According to r²SCAN, Ta₄BeSi₃As₄ (No. 38) has a net magnetization of 0.0 Bohr magnetons per atom. At the HSE06 + SOC level, BeSiSb2 (I-42d) shows a Seebeck coefficient S (undoped, DOS scattering, 600 K) of 222 μV K⁻¹ and a Seebeck coefficient S (undoped, DOS scattering, 900 K) of 167 μV K⁻¹. At the r²SCAN level, Ti₃MoN₄ (No. 65) shows a modulus of rigidity of 181 GPa and an E of 455 GPa. According to r²SCAN, BaCuP (P-6m2) (at 600 K) has a lattice contribution to the thermal conductivity parallel to a of 1.8 W/mK, a lattice thermal conductivity along the b axis of 1.8 W/mK and a lattice thermal conductivity along [001] of 2.6 W/mK. At the r²SCAN+rVV10 level, Cr₃RhTe₈ (No. 166) shows a mean Bader atomic volume of chromium of 11.8 Å³, a mean Bader atomic volume of rhodium of 17.3 Å³ and a mean Bader atomic volume of tellurium of 32.8 Å³. According to r²SCAN, CuPdIrS₄ (No. 74) has a nearest-neighbour Cu–S distance of 2.30 Å, a nearest-neighbour Ir–S distance of 2.37 Å and a nearest-neighbour Pd–S distance of 2.40 Å. At the r²SCAN with independent particles and G0W0's gap, where absorption reaches 1 per μm level, strontium dinitrate (No. 205) (on the r2SCAN structure) shows a calculated optical band gap of 8.05 eV. At the r²SCAN+rVV10 with HSE06 band edges level, the Zn_Te defect in ordered Mg₀.₅Zn₀.₅Te (No. 122) (in the growth that favours it most) shows a defect formation energy ΔH_D,q (q = +2, E_F = E_V) of 0.78 eV, a defect formation energy ΔH_D,q (q = +1, E_F = E_V) of 1.75 eV, a defect formation energy ΔH_D,q (q = 0, E_F = E_V) of 2.90 eV, a defect formation energy ΔH_D,q (q = -1, E_F = E_V) of 4.90 eV, a defect formation energy ΔH_D,q (q = -2, E_F = E_V) of 7.41 eV and a defect formation energy ΔH_D,q (q = -3, E_F = E_V) of 10.71 eV. According to r²SCAN, SmAsS (Pnma) has a per-atom electron population of the occupied Sm(5d) states of 1.9, a per-atom electron population of the occupied As(4s) states of 1.7, a mean energy of the filled arsenic 4s states measured from the Fermi level of -10.80 eV, a per-atom electron population of the occupied As(4p) states of 3.4, a per-atom electron population of the occupied S(3p) states of 4.7 and a mean energy of the filled sulfur 3p states measured from the Fermi level of -3.08 eV. According to r²SCAN, KZnIn₆ (No. 123) has an In–In nearest-neighbor distance of 2.83 Å, a nearest-neighbour Zn–In distance of 2.90 Å and a nearest-neighbour K–In distance of 3.79 Å. At the r²SCAN level, Hf₁₀Ge₇ (No. 162) shows an enthalpy of formation of -0.7 eV per atom. At the r²SCAN level, Rh₈In (No. 139) shows a mean Bader atomic volume of rhodium of 14.5 Å³ and a mean Bader atomic volume of indium of 13.6 Å³. According to r²SCAN, Ti₄Mn₃Co (No. 123) has an enthalpy of formation of -0.2 eV per atom. According to r²SCAN+rVV10, C₁₂H₈Ag₂FeN₈ (No. 15) has a stiffness coefficient c46 of 0.4 GPa. According to r²SCAN, ScZr₂Mn (No. 139) has an interband ε_2 at 0.5 eV of 78, an interband ε_2 at 0.75 eV of 49, an interband ε_2 at 1 eV of 32, an interband ε_2 at 1.25 eV of 34, an interband ε_2 at 1.5 eV of 29 and an interband ε_2 at 2 eV of 27. According to r²SCAN, BaSr₂Al₄ (No. 71) has a λ_dip (reflectance) of 430 nm and a reflectivity at the dip of 39 %. According to r²SCAN, Sc₅TiAl₄ (No. 123) has a volume of 20 Å^3/atom. At the PET-MAD-S 1.6 (machine-learned potential) level, CaPtAl₂ (No. 160) shows a volume of 22 Å^3/atom. According to r²SCAN, LaScZn₂In₂ (No. 156) has a color coordinate L* of 78, an a* (CIELAB colour) of -1, a CIE b* of 3 and a chroma C* of 3. At the r²SCAN+SOC level, Ti3Ga3Al2 (Pmmm) shows a volume of 16 Å^3/atom. According to r²SCAN+rVV10 and r²SCAN, Rb3SmP2S8 (P21) has a stiffness coefficient c46 of 1.8 GPa. At the r²SCAN level, Ti₃VC₃ (No. 63) shows an enthalpy of formation of -0.8 eV per atom. At the r²SCAN level, SrAgBeF₅ (No. 63) shows a formation energy relative to the convex hull of 72 meV per atom, a cohesion energy of 4.77 eV per atom and a volumetric mass density of 4.03 g cm⁻³. According to r²SCAN+rVV10, manganese monoselenide (No. 129) has a principal EFG component V_zz at the Mn site of 3.00 ×10²¹ V/m², an EFG asymmetry parameter η at the Mn site of 0.00, a magnitude of e²qQ/h at the Mn site of 24.0 MHz, a Mn NQR frequency ν_NQR (highest line) of 7.19 MHz, a principal EFG component V_zz at the Se site of -3.63 ×10²¹ V/m² and an EFG asymmetry parameter η at the Se site of 0.00.